Calculated properties

Crystal & Space group & System & Functional & Remark & Result & experiment \\
\hline
K$_3$(CO$_3$)F & R$\bar{3}$c & - & r2SCAN & - & vibrational entropy (50 K) 23.2 J/(mol K); vibrational entropy (100 K) 75.2 J/(mol K); vibrational entropy (200 K) 159.2 J/(mol K); vibrational entropy (298 K) 217.6 J/(mol K); vibrational entropy (600 K) 334.4 J/(mol K); vibrational entropy (1000 K) 428.8 J/(mol K) & - \\
Sc2Ti2CdSb & I4mm & - & PBEsol+DMFT & - & electronic heat capacity coefficient γ 33.918 mJ/(mol K²) & - \\
CaNb2O4 & Pbcm & - & r2SCAN & - & vibrational entropy (50 K) 2.8 J/(mol K); vibrational entropy (100 K) 17.5 J/(mol K); vibrational entropy (200 K) 63.7 J/(mol K); vibrational entropy (298 K) 109.2 J/(mol K); vibrational entropy (600 K) 213.5 J/(mol K); vibrational entropy (1000 K) 298.2 J/(mol K) & - \\
CuAl2-type Zr$_2$Ni & - & +1.5% uniaxial deformation along [110] & PBEsol+DMFT & - & electronic heat capacity coefficient γ 8.118 mJ/(mol K²) & unstrained Zr2Ni (CuAl2 type, I4/mcm): Sommerfeld coefficient = 14.55 mJ/(mol K²) \\
Ca$_2$NiIn$_3$ & Pmm2 & - & r2SCAN & - & energy above hull 101 meV/atom; cohesive energy 3.06 eV/atom; states at Fermi level 0.51 per eV per atom; unenhanced Sommerfeld coefficient 7.20 mJ/(mol K²); density 5.44 g/cm³ & - \\
Zr5Ga2Sb2 & Cmce & - & r2SCAN & - & energy above hull 26 meV/atom; cohesive energy 5.15 eV/atom; states at Fermi level 0.70 per eV per atom; unenhanced Sommerfeld coefficient 14.85 mJ/(mol K²); density 7.15 g/cm³; formation energy with spin-orbit coupling -0.790 eV/atom & - \\
SrLaAgSi$_3$ & Fmmm & - & r2SCAN & - & energy above hull 39 meV/atom; cohesive energy 4.36 eV/atom; states at Fermi level 0.46 per eV per atom; unenhanced Sommerfeld coefficient 6.54 mJ/(mol K²); density 4.99 g/cm³ & - \\
In-substituted AuSn$_4$ (5 of 16 Sn sites) & - & - & r2SCAN & - & volume change on forming from the elements -0.173 %; heat of formation -0.109 eV/atom; energy above competing phases 0.047 eV/atom & - \\
amorphous Ti$_{0.9}$Bi$_{0.1}$O$_{1.95}$ & - & - & r2SCAN+rVV10 & a learned potential made the glass & vibrational entropy at 300 K 2.18 k_B per atom; zero-point energy 72.5 meV/atom & - \\
HfCoAs & Pnma & - & r2SCAN & - & isochoric heat capacity (50 K) 17.4 J/(mol K); isochoric heat capacity (100 K) 44.4 J/(mol K); isochoric heat capacity (200 K) 64.2 J/(mol K); isochoric heat capacity (298 K) 69.9 J/(mol K); isochoric heat capacity (600 K) 73.5 J/(mol K); isochoric heat capacity (1000 K) 74.4 J/(mol K) & - \\
amorphous Sb42Te58 & - & - & r2SCAN+rVV10 & a learned potential made the glass & vibrational entropy at 300 K 6.10 k_B per atom; zero-point energy 16.7 meV/atom & - \\
GeSiN$_2$S & P$\bar{1}$ & - & PET-MAD, harmonic, on a structure that the potential relaxed and DFT didn't & - & ratio of the lowest phonon gap's upper edge to its lower (1 if there is no gap) by a learned potential 1; zero-point energy by a learned potential 86.5 meV per atom; vibrational entropy at 298 K by a learned potential 82.5 J/(mol K) & - \\
ZrNi$_2$Pt & P4/mmm & - & r2SCAN & - & energy above hull 30 meV/atom; cohesive energy 5.85 eV/atom; states at Fermi level 0.31 per eV per atom; unenhanced Sommerfeld coefficient 2.92 mJ/(mol K²); density 11.92 g/cm³; formation energy with spin-orbit coupling -0.674 eV/atom & - \\
CrAl$_4$ & Im$\bar{3}$m & - & PBEsol+DMFT & - & electronic heat capacity coefficient γ 0.320 mJ/(mol K²) & - \\
Y2PuN3 & C2/m & - & r2SCAN & - & energy above hull 21 meV/atom; cohesive energy 6.12 eV/atom; states at Fermi level 0.46 per eV per atom; unenhanced Sommerfeld coefficient 6.48 mJ/(mol K²); density 8.66 g/cm³; formation energy with spin-orbit coupling -1.829 eV/atom & - \\
MgZn$_2$O$_3$ & P3m1 & - & PBEsol & - & lowest optical phonon at the zone centre (negative if imaginary) 82.95 cm⁻¹; mean linear thermal expansion coefficient at 300 K 3.978 10⁻⁶/K; mean Grüneisen parameter at 300 K 0.598; heat capacity at constant pressure at 300 K 117.12 J/(mol K); entropy at 298.15 K 120.30 J/(mol K) & - \\
TiTc & Pm$\bar{3}$m & - & r2SCAN & - & energy above hull 0.0 meV/atom; cohesive energy 6.00 eV/atom; states at Fermi level 0.79 per eV per atom; unenhanced Sommerfeld coefficient 3.72 mJ/(mol K²); density 8.20 g/cm³ & - \\
W$_3$Ni$_2$N & P4$_1$32 & - & r2SCAN & - & energy above hull 0.0 meV/atom; cohesive energy 6.52 eV/atom; states at Fermi level 0.39 per eV per atom; unenhanced Sommerfeld coefficient 5.46 mJ/(mol K²); density 15.6 g/cm³; formation energy with spin-orbit coupling -0.172 eV/atom & - \\
amorphous Ti35Zr6Te59 oxide & - & - & r2SCAN+rVV10 & a learned potential made the glass & vibrational entropy at 300 K 2.56 k_B per atom; zero-point energy 66.7 meV/atom & - \\
Ca$_5$Zn$_6$ & Cmmm & - & r2SCAN & - & energy above hull 13 meV/atom; cohesive energy 2.01 eV/atom; states at Fermi level 0.78 per eV per atom; unenhanced Sommerfeld coefficient 20.2 mJ/(mol K²); density 3.59 g/cm³ & - \\
CaSnSe$_2$ & R$\bar{3}$m & - & PBEsol & - & lowest optical phonon at the zone centre (negative if imaginary) 67.86 cm⁻¹; mean linear thermal expansion coefficient at 300 K 17.39 10⁻⁶/K; thermal expansion coefficient across the c axis at 300 K 20.11 10⁻⁶/K; thermal expansion coefficient along the c axis at 300 K 11.97 10⁻⁶/K; mean Grüneisen parameter at 300 K 1.819; heat capacity at constant pressure at 300 K 99.56 J/(mol K) & - \\
Ta$_5$Co & P4/mmm & - & PBEsol+DMFT & - & electronic heat capacity coefficient γ 15.756 mJ/(mol K²) & - \\
NdTa7O19 & P-6c2 & - & r2SCAN & - & vibrational entropy (50 K) 43 J/(mol K); vibrational entropy (100 K) 140 J/(mol K); vibrational entropy (200 K) 351 J/(mol K); vibrational entropy (298 K) 529 J/(mol K); vibrational entropy (600 K) 926 J/(mol K); vibrational entropy (1000 K) 1253 J/(mol K) & - \\
silver aluminium selenide (AgAlSe2) & P4$_2$/m & - & r2SCAN & - & entropy at 298.15 K 159.28 J/(mol K) & - \\
ZrPdAg & I4mm & - & r2SCAN & - & energy above hull 0.0 meV/atom; cohesive energy 4.69 eV/atom; states at Fermi level 0.42 per eV per atom; unenhanced Sommerfeld coefficient 2.97 mJ/(mol K²); density 9.41 g/cm³ & - \\
LaAu3Al & P63/mmc & - & r2SCAN & - & energy above hull 62 meV/atom; cohesive energy 4.28 eV/atom; states at Fermi level 0.74 per eV per atom; unenhanced Sommerfeld coefficient 8.70 mJ/(mol K²); density 11.73 g/cm³; formation energy with spin-orbit coupling -0.739 eV/atom & - \\
PaRu$_3$ & Pm$\bar{3}$m & - & r2SCAN & - & energy above hull 0.0 meV/atom; cohesive energy 6.69 eV/atom; states at Fermi level 1.01 per eV per atom; unenhanced Sommerfeld coefficient 9.48 mJ/(mol K²); density 13.71 g/cm³; formation energy with spin-orbit coupling -0.399 eV/atom & - \\
TiRh$_7$ & Fm$\bar{3}$m & - & PBEsol+DMFT & - & electronic heat capacity coefficient γ 21.072 mJ/(mol K²) & - \\
Li$_2$AgAl$_2$ & R$\bar{3}$m & temperature: 300 & PET-OMAD, anharmonic (SCPH), at 300 K, on a structure that the potential relaxed and DFT didn't & - & volume at 300 K by SCPH in a learned potential 15.42 Å³ per atom; vibrational entropy at 300 K by SCPH in a learned potential 129.5 J/(mol K) & - \\
NbWAl10 & P312 & - & PBEsol+DMFT & - & electronic heat capacity coefficient γ 6.04 mJ/(mol K²) & - \\
co-substituted Cu$_6$Sn$_5$ (Pt on 6/12 Cu sites, Sb on 1/10 Sn sites) & - & - & r2SCAN & - & volume change on forming from the elements -6.75 %; heat of formation -0.3716 eV/atom; energy above competing phases 0.0386 eV/atom & - \\
Ti$_3$Ni$_3$Pd & P6$_3$/m & - & r2SCAN & - & energy above hull 86 meV/atom; cohesive energy 4.97 eV/atom; states at Fermi level 0.94 per eV per atom; unenhanced Sommerfeld coefficient 15.54 mJ/(mol K²); density 7.49 g/cm³ & - \\